compound & symmetry & case & theory & remark & electron work function [eV] \\
\hline
(110) RhYGe surface & Pnma, no. 62 & slab thickness = 9.1 Å & DFT-LDA & - & 3.89 \\
TaZr₂Se₆ & C2/m, no. 12 & nanosheet, layer number N = 1 & rVV10 & - & 5.11 \\
hafnium sesquioxide (Hf₂O₃) & P-4m2, no. 115 & (100) slab & r2SCAN meta-GGA & - & 3.09 \\
Pd₂ZrMg & - & film, in (110) orientation,, ~9 Å thick, outermost Mg replaced by Sn & MS1 & - & 4.10 \\
(110) AlHf₂Si₂ surface & Immm, no. 71 & terminated by half a plane of Al, with Si beneath & r2SCAN meta-GGA & - & 4.31 \\
Ti3WC4 & R-3m & (10-14) surface & r2SCAN meta-GGA & - & 4.10 \\
indium monoselenide (InSe) & - & film, in (001) orientation,, approximately 9 Å thick & r2SCAN meta-GGA & doubtful & 4.25 \\
(001) IrSbS surface & Pca2₁, no. 29 & Sb-terminated, with Ir beneath & r2SCAN meta-GGA & - & 4.94 \\
indium(I) selenide (In₂Se) & Cmcm, no. 63 & (001) slab, slab thickness = 12.0 Å & SOGGA & - & 4.06 \\
(10-11) platinum cobaltate delafossite surface & - & terminated by half a plane of Co, with O beneath & r2SCAN+U & - & 4.29 \\
(10-10) Ni3Sn-type Rh₃Mo surface & - & terminated by 2 Rh, with MoRh beneath & r2SCAN meta-GGA & - & 4.83 \\
(100) PdIrMg₄La₂ surface & Amm2, no. 38 & terminated by half a plane of Mg, with Mg and LaIr beneath & r2SCAN meta-GGA & - & 3.27 \\
(11-1) Sn₃GaSb surface & C2/m, no. 12 & - & r2SCAN+rVV10 & - & 4.42 \\
(100) La₇Sr surface & Immm, no. 71 & slab thickness = 9.2 Å & HISS & - & 2.81 \\
(110) RhPdCuS₄ surface & Imma, no. 74 & PdRhS₄-terminated, with Cu beneath & r2SCAN meta-GGA & - & 5.62 \\
(110) ZnAu₃Mg₂ surface & P4/mmm, no. 123 & ZnAu3Mg2-terminated, with ZnAu3Mg2 beneath & r2SCAN meta-GGA & - & 4.30 \\
(10-10) Sn₂Ti₆N surface & P-3m1, no. 164 & - & r2SCAN meta-GGA & - & 4.13 \\
(10-11) Sn₄Ti₆Y surface & R-3m, no. 166 & slab thickness = 9.6 Å & HSE06 hybrid DFT & - & 3.80 \\
(11-20) GaCu₄Pt surface & P-3m1, no. 164 & slab thickness = 6.2 Å & r2SCAN meta-GGA & - & 4.86 \\
NiGaGe & F-43m & (100) surface, no spin & r2SCAN meta-GGA & - & 4.47 \\
CaNiRuGe2 & I-4m2 & (100) surface, 6.0 Å film & r2SCAN+rVV10 & - & 4.25 \\
MgCuAl2 & Cmcm & (001) surface, ending in MgCu over Al & r2SCAN meta-GGA & - & 3.71 \\
(010) AlLa₂Si surface & Pmc2₁, no. 26 & slab thickness = 12.1 Å & r2SCAN meta-GGA & - & 3.30 \\
(110) Fe₁₁Si₅ surface & Pm-3m, no. 221 & Fe₅Si₃-terminated, with Fe₆Si₂ beneath & r2SCAN meta-GGA & - & 4.68 \\